First-principles data

L12 ScPt₃ in Pm-3m | PET-OMATPES (a learned potential that was trained on r2SCAN), at its own relaxed structure and not DFT's | cell volume V (Z = 1): 63.24 Å³ | volume per atom: 15.81 Å³
hexagonal FePd (iron palladium) in P-6m2 | PET-OMat-S (machine-learned potential) | cell volume V: 27.71 Å³ | number of atoms in the cell: 2 | volume per atom: 13.86 Å³
rhombohedral Sc-Mg-Ga compound Sc₄MgGa₃ in R-3m | r2SCAN | cell volume V (hexagonal axes, 24 atoms): 466.6 Å³
monoclinic barium calcium niobium sulfide Ba₂CaNbS₆ in C2/m | SevenNet-0 (machine-learned potential) | cell volume V: 528.6 Å³ | number of formula units Z: 2
tetragonal La-Zr compound LaZr₈ in I4/mmm | r2SCAN | cell volume V: 437.9 Å³ | number of formula units Z: 2
Bi2O3 in R-3c | r2SCAN+rVV10 | cell volume V (hexagonal axes): 473.7 Å³ | number of formula units Z: 6
Heusler MnCo₂Si in Fm-3m | PBEsol | cell volume V (16 atoms): 171.9 Å³ | volume per atom: 10.74 Å³
monoclinic bismuth manganese oxide Bi₂Mn₂O₇ in C2/m | r2SCAN+U | cell volume V: 340.3 Å³ | number of atoms in the cell: 22
monoclinic Zr-Ti-Nb compound Zr₂Ti₃Nb₂ in C2/m | r2SCAN | cell volume V: 268.4 Å³ | number of formula units Z: 2 | volume per atom: 19.17 Å³
tetragonal In₅As₄Sb in I-4 | WC | cell volume V: 598.5 Å³ | number of formula units Z: 2
tetragonal Zr-Ti-Ga compound ZrTi₂Ga₅ in I4/mmm | r2SCAN+rVV10 | cell volume V: 257.0 Å³ | number of atoms in the cell: 16
LuRh in Pm-3m | r2SCAN | cell volume V (Z = 1): 37.24 Å³
zinc-blende mercury selenide | OFR2 | cell volume V: 233.1 Å³ | number of atoms in the cell: 8 | volume per atom: 29.14 Å³
trigonal lanthanum titanium tantalum oxide LaTiTaO₆ in P312 | SevenNet-l3i5 (machine-learned potential) | cell volume V (9 atoms): 124.2 Å³
B2 YMg in Pm-3m | SCAN | cell volume V: 54.96 Å³ | number of formula units Z: 1
Sr2Li3Al4Si in P-4m2 | PBEsol | cell volume V: 212.0 Å³ | number of atoms in the cell: 10
CdHg2MnS4 in Cm | r2SCAN (remark: not the ground state) | cell volume V (Z = 2): 396.0 Å³
rhombohedral ordered Cd₀.₅Zn₀.₅Te in R3m | PBEsol | cell volume V (hexagonal axes): 372.6 Å³ | number of atoms in the cell: 12 | volume per atom: 31.05 Å³
tetragonal Y-Np-Ru compound Y₂NpRu₃ in P4/mmm | r2SCAN | cell volume V: 117.2 Å³ | number of formula units Z: 1 | volume per atom: 19.54 Å³
orthorhombic BiSbS₂I₂ in Pmn2₁ | r2SCAN+rVV10 | cell volume V: 365.6 Å³ | number of atoms in the cell: 12
fluorite-type magnesium hydride | LDA | cell volume V: 101.9 Å³ | number of formula units Z: 4 | volume per atom: 8.495 Å³
orthorhombic AgAlSe₂ (silver aluminum selenide) in Pna2₁ | MACE-MPA-0 (machine-learned potential) | cell volume V (Z = 4): 408.2 Å³ | volume per atom: 25.51 Å³
zircon-type cerium vanadate | r2SCAN+rVV10 | cell volume V: 348.5 Å³ | number of atoms in the cell: 24 | volume per atom: 14.52 Å³
tetragonal vanadium cobalt platinum hydride V₂CoPtH in P4/mmm | r2SCAN | cell volume V: 53.80 Å³ | number of formula units Z: 1 | volume per atom: 10.76 Å³
La3Au3BiSbPH3 in R3 | r2SCAN | cell volume V (hexagonal axes): 734.5 Å³ | number of formula units Z: 3
monoclinic AlTaO₄ (aluminum tantalate) in P2/c | PBE | cell volume V (12 atoms): 140.5 Å³ | volume per atom: 11.71 Å³
KSbF6 in P-31c | r2SCAN | cell volume V (16 atoms): 297.0 Å³
tetragonal barium magnesium antimonide BaMg₂Sb₂ in I4/mmm | PET-MAD-S 1.6 (machine-learned potential) | cell volume V (10 atoms): 308.3 Å³
rhombohedral Zn₄Pb₃Se₃Te₄ in R3m | PET-MAD-S 1.6 (machine-learned potential) | cell volume V (hexagonal axes): 1344 Å³ | number of formula units Z: 3
monoclinic Cs-Ga-Bi compound Cs₆GaBi₃ in P2₁/m | r2SCAN+rVV10 | cell volume V: 909.4 Å³ | number of formula units Z: 2
trigonal thallium manganese vanadium fluoride Tl₃Mn₂VF₉ in P-3m1 | r2SCAN+U | cell volume V (15 atoms): 226.3 Å³
orthorhombic Ba-Sr-Ni compound BaSrNi₄ in Immm | r2SCAN | cell volume V: 248.2 Å³ | number of formula units Z: 2